Computed values

According to r²SCAN, As₄Rh₃Sr₂ (space group P4mm) has an ε2^inter(0.5 eV) of 33, an ε2^inter(0.75 eV) of 29, an ε2^inter(1 eV) of 35, an ε2^inter(1.25 eV) of 29, an ε2^inter(1.5 eV) of 22 and an ε2^inter(2 eV) of 14.
According to r²SCAN+U, Cr₂O₆Zn (space group C2/m) has an average Bader volume per Zn atom of 9.3 Å3, an average Bader volume per Cr atom of 7.2 Å3 and an average Bader volume per O atom of 14.4 Å3.
At the r²SCAN+DMFT at 600 K with a fixed double counting, paramagnetic level, As₂MnZn₂ (space group P4₂/nmc) shows a DMFT bandgap Eg in the PM phase of 0.0 eV, a largest unscreened (instantaneous) local moment along one axis within DMFT of 4.12 Bohr magnetons and a maximum single-axis long-lived local moment of the paramagnetic phase from DMFT of 4.03 Bohr magnetons.
According to r²SCAN, an As-for-Se substitution (site 1 of 2) in Mo₂S₃Se (space group R3m) (1 of 6 replaced) (remark: doubtful) has a total spin moment per cell of 0.252 Bohr magnetons and a maximum spin magnetic moment on a single atom of 0.048 Bohr magnetons.
At the r²SCAN level, GaRu₅Y₆ (space group Immm) shows a bulk modulus of 110 GPa.
According to r²SCAN, Ga₆Rh₇Zr₄ (space group Im-3m) has an electron occupation of the 4d subshell per zirconium atom of 2.8, an EF-referenced center of mass of the occupied Zr 4d partial DOS of -2.65 eV, an electron occupation of the 4d subshell per rhodium atom of 8.3, an EF-referenced center of mass of the occupied Rh 4d partial DOS of -2.73 eV, an electron occupation of the 4s subshell per gallium atom of 1.1 and an EF-referenced center of mass of the occupied Ga 4s partial DOS of -6.94 eV.
At the HSE level, Tl2PdAs4Se8 (space group C2/c) shows a calculated energy gap of 0.9 eV.
At the HSE level, a Se-for-P substitution next to a vacant In site in indium phosphide (remark: Se_P–v_In(+1) can rearrange into a lower defect; Se_P–v_In can rearrange into a lower defect; shallow levels aren't counted) shows a most positive stable charge state of 1 e.
According to r²SCAN, WMo (space group Cmmm) has an average Bader volume per W atom of 16.5 Å3 and an average Bader volume per Mo atom of 15.1 Å3.
At the GGA-PBEsol level, CNb₂Zn (space group P6₃/mmc) shows a DOS near EF (about ±0.2 eV) of 0.381 states/eV per atom.
At the LDA level, GeO₄W (space group P4/mmm) shows a DOS near EF (about ±0.2 eV) of 0.532 states/eV per atom.
According to r²SCAN, PSn₃Y₅ (space group P6₃/mcm) (remark: metallic, and in good metals electrons carry most of the heat) has a K/G of 1.47, a longitudinal wave velocity of 4.75 km/s, a transverse sound velocity of 2.84 km/s, an average sound speed v_avg of 3.14 km/s, a θ_Debye of 312 K and a lower limit of lattice thermal conductivity of 0.65 W/(m K).
At the PBEsol+DMFT at 600 K with a fixed double counting level, PdTe₄ (space group Pmna) shows a minimum of the magnetic-ion character at the VBM and at the CBM (DMFT, 0 if gapless or if the gap is set by a wide band) of 0.00 %.
At the r²SCAN with HSE06 band edges level, a vanadium-for-Sn substitution in tetragonal strontium stannate shows a zero-phonon line for hole capture in charge state 0 of 2.54 eV, a Franck–Condon shift for hole capture at charge 0 of 0.86 eV, an average phonon energy ⟨ħω⟩ for hole trapping at a defect of charge 0 of 74 meV, a lower bound on the Huang–Rhys factor S for hole capture in charge state 0 of 11.7, a classical activation energy for non-radiative capture of a hole by the defect with charge 0 of 0.82 eV and a luminescence peak if a centre of charge 0 captures a hole radiatively of 1.68 eV.
According to r²SCAN, CaPRu₂Si (space group I4mm) has a superconducting pairing gap of 0.057 meV, a London length λL of 58 nm, a coherence length of 1100 nm, an electronic specific heat coefficient γ including electron-phonon enhancement of 9.3 mJ/(K² mol of formula units), an electronic density of states N(EF) for both spin directions of 0.56 per eV per atom and a ħω_p of 4.0 eV.
At the r²SCAN+rVV10 level, Cl₆Hg₃Pa (space group C2/m) shows a plasma frequency ωp of 2.98 eV, an RMS Fermi velocity of 13.9 ×10⁵ m/s, an electrical resistivity times electron MFP of 76.4 ×10⁻¹⁶ Ω m², a smallest principal plasma frequency of 0.12 eV, a largest principal value of ωp of 5.16 eV and a resistivity–mean free path product along the best axis of 25.5 ×10⁻¹⁶ Ω m².
At the r²SCAN + SOC level, C6H8Br2Cl4N4Pd (space group C2/c) shows a spin-splitting energy ΔE (VB) of 0.00 meV, a coefficient α of the SOC-induced valence-band spin splitting of 0.00 eV Å, a conduction-band spin splitting of 0.00 meV and a CB spin-splitting coefficient α of 0.00 eV Å.
According to MACE-MPA-0 (machine-learned potential), Mo₂N₂TiV (space group Amm2) has a frequency of the lowest Γ-point optical mode (negative values denote imaginary frequencies) of -87.43 cm-1.
According to r²SCAN, the Mössbauer signal from 193Ir nuclei in Ir₂Si₂Sr (space group Fddd) has an Ir isomer shift relative to Ir metal of 0.31 mm/s.
At the r²SCAN level, InNiPt₆ (space group P4/mmm) shows a cell parameter a of 3.941 Å, a lattice constant c of 7.848 Å, a crystal density of 18.31 g/cc, an average distance from each atom to its closest neighbor of 2.732 Å, a shortest center-to-vertex distance in the In coordination polyhedron of 2.787 Å and a first-shell In bond distance (max.) of 2.849 Å.
At the r²SCAN level, Lu4Au3Li (space group P4/mmm) (on the lattice of Y4Au3Li) shows a frequency of the lowest Γ-point optical mode (negative values denote imaginary frequencies) of 27.99 cm-1.
According to PBEsol+DMFT, NiPdZr₄ (space group P4/mmm) has a maximum PM-phase persistent d-shell moment of 0.162 Bohr magnetons, a max. d-shell μ_inst of 1.051 Bohr magnetons and a quasiparticle mass enhancement of 1.115.
According to r²SCAN, a BHf₂Ni₂Rh₄(112) slab (space group I4/mmm) has a surface formation energy of 2.7 J m⁻².
At the an independent-particle absorption spectrum (r²SCAN, shifted to HSE06's gap) level, silicon diselenide (space group Fdd2) (gap: HSE06, wavelength: 589, thickness: 500) shows a calculated blueshift of the optical absorption onset from the electronic band gap of 0.19 eV, a real part of the complex refractive index at 589 nm of 2.55 and an optical birefringence at 589 nm of 0.095.